Calculated properties

crystal, space group, case, theory, remark, result
hcp Re, P63/mmc, -1.2% biaxial strain in the (0001) plane, AM05, doubtful, mean Fermi velocity 5.608 10⁵ m/s
ZnSr2TeO6, #87, -, r2SCAN+rVV10, -, magnetic moment 0.00 μB per atom
LaInS2, R-3m, -, r2SCAN, -, electronic permittivity by r2SCAN 7.18
MnCuGd2O6, #14, -, r2SCAN, -, formation energy -2.68 eV per atom
EuRu4P12, Im-3, -, r2SCAN, -, density 5.87 g/cm³; energy above competing phases -5 meV/atom; cohesive energy 4.72 eV/atom; states at Fermi level 0.21 per eV per atom
NbHfC2, #123, -, PET-OMAD-S (machine-learned potential), without LO-TO splitting, highest zone-center phonon 605 cm⁻¹
VReS4, -, sheet, LDA, -, ionization energy 5.86 eV
Ni2FeSe4, Fd-3m, -, r2SCAN, -, largest atomic moment 3.22 μB; magnetisation 0.15 T; size of the spin polarisation at Fermi level 53 %; lead of parallel spins over the best other order 129 meV per magnetic atom
AgTlNa2F6, #146, -, the Bethe-Salpeter equation (on r2SCAN's bands), -, binding energy of the lowest singlet exciton by the Bethe-Salpeter equation 1.478 eV; height of the first bright exciton above the lowest singlet 654 meV; total oscillator strength of the first bright exciton 0.12 per nm³; best-polarised oscillator strength of the first bright exciton 0.2 per nm³; height of the lowest singlet exciton above the lowest triplet 246.6 meV
ZrTi2HfO8, #89, -, PBEsol, -, static dielectric constant 34.7
Rh2HoH2, #191, -, r2SCAN, 4f moments left out, magnetic moment 0.00 μB per atom
FeLiSe2, #122, -, HSE06, -, calculated least direct gap 2.30 eV
SrGe2Br6, #146, -, rev-vdW-DF2, -, calculated excess of a free layer's least direct gap over its band gap 0.10 eV; depth of a free layer's highest filled level below the vacuum's 6.33 eV; step in the vacuum level across a free layer 1.42 eV; calculated excess of a free layer's band gap over the crystal's 0.90 eV; net moment of a free layer 0 μB per nm²
TlVO3 (thallium(I) metavanadate), #57, -, r2SCAN+rVV10, -, volume 16.1 Å³ per atom
ZnAl2S4 (zinc aluminum sulfide), #82, -, a fit to the RPA's screening (on r2SCAN's bands), -, inverse range of the screening 1.26 Å⁻¹
BaLiBS3, #14, -, r2SCAN+rVV10 with independent particles and HSE06's gap, -, electronic permittivity by independent particles 4.62; Abbe number 19.0; spread of the onset of absorption between polarisations 0.26 eV; limiting solar efficiency of a film 500 nm thick 0.7 %; absorption coefficient at 589 nm 0.00 per μm